compound; symmetry; theory; magnetic moment per atom [Bohr magnetons per atom]
RbBrCl2; Cccm, No. 66; r²SCAN; 0.00
Y2Rh3Ga; R-3m; r²SCAN+rVV10; 0.00
Pb5CuF12; Amm2, No. 38; r²SCAN; 0.00
La2Ni2Zn15; R-3m; r²SCAN; 0.00